Formula  Space group  Case  Functional  Result  observed
CrNiO₄Zn  Imma  -  r2SCAN+U  energy above the hull (EAH) 10 meV per atom; density of states at the Fermi energy 0.45 per eV per atom; unenhanced Sommerfeld coefficient γ 7.42 mJ/(mol K²); density ρ 5.62 g/cm^3  -
AgBr₃H₄N  P4̄m2  -  r²SCAN  energy above the hull (EAH) 0.0 meV per atom; cohesive energy (E_coh) 2.84 eV per atom; density of states at the Fermi energy 0.15 per eV per atom; unenhanced Sommerfeld coefficient γ 3.15 mJ/(mol K²); density ρ 3.95 g/cm^3  -
Pd₃Ti₄Zn₂  P3̄m1  -  r²SCAN  energy above the hull (EAH) 89 meV per atom; cohesive energy (E_coh) 4.19 eV per atom; density of states at the Fermi energy 0.50 per eV per atom; unenhanced Sommerfeld coefficient γ 10.53 mJ/(mol K²); density ρ 7.66 g/cm^3  -
Rh5Co  P-3m1  +1% biaxial strain in the (0001) plane  PBEsol+DMFT  Sommerfeld parameter γ 37.920 mJ/(mol K²)  -
HfCrAl4  Pmma  -  r²SCAN  energy above the hull (EAH) 255 meV per atom; cohesive energy (E_coh) 4.15 eV per atom; density of states at the Fermi energy 0.39 per eV per atom; unenhanced Sommerfeld coefficient γ 5.46 mJ/(mol K²); density ρ 5.65 g/cm^3; DFT+SOC formation energy -0.112 eV per atom  -
ScSnV  P4/nmm  -  r²SCAN  energy above the hull (EAH) 58 meV per atom; cohesive energy (E_coh) 4.41 eV per atom; density of states at the Fermi energy 0.84 per eV per atom; unenhanced Sommerfeld coefficient γ 5.94 mJ/(mol K²); density ρ 5.77 g/cm^3; DFT+SOC formation energy -0.423 eV per atom  -
AlCaSn₅  R3̄m  -  PET-MAD, harmonic, on a structure that the potential relaxed and DFT didn't  ω_upper/ω_lower of the lowest phonon gap (MLIP, 1 if none) 1.08; ZPE (MLIP) 25.1 meV per atom; harmonic lattice entropy at 298 K from ML force field phonons 284.2 J/(mol K)  -
CsCl-type LiHg  Pm-3m  -  r²SCAN  energy above the hull (EAH) 0.0 meV per atom; cohesive energy (E_coh) 1.40 eV per atom; density of states at the Fermi energy 0.29 per eV per atom; unenhanced Sommerfeld coefficient γ 1.38 mJ/(mol K²); density ρ 9.61 g/cm^3; DFT+SOC formation energy -0.416 eV per atom  formation enthalpy -20.8 kcal/mol, or -0.451 eV/atom
Ba2AuN  R-3m  -  PBEsol  lowest zone-center optical phonon frequency (negative if imaginary) 54.63 cm-1; average linear CTE at 300 K 11.04 10⁻⁶/K; macroscopic Grüneisen parameter at 300 K 0.954; Cp at 300 K 96.92 J/(mol K); absolute entropy at 298.15 K 188.40 J/(mol K)  -
CoHf₈Pd₃  P4/mmm  -  PBEsol+DMFT  Sommerfeld parameter γ 30.83 mJ/(mol K²)  -
Al₂₀CeV₂  Fd3̄m  -  r²SCAN  energy above the hull (EAH) 0.0 meV per atom; cohesive energy (E_coh) 3.94 eV per atom; density of states at the Fermi energy 0.38 per eV per atom; unenhanced Sommerfeld coefficient γ 20.7 mJ/(mol K²); density ρ 3.46 g/cm^3  -
Ga₂Hf₂Ir  P4/mnc  -  r²SCAN  energy above the hull (EAH) 19 meV per atom; cohesive energy (E_coh) 5.88 eV per atom; density of states at the Fermi energy 0.13 per eV per atom; unenhanced Sommerfeld coefficient γ 1.50 mJ/(mol K²); density ρ 13.39 g/cm^3; DFT+SOC formation energy -0.781 eV per atom  -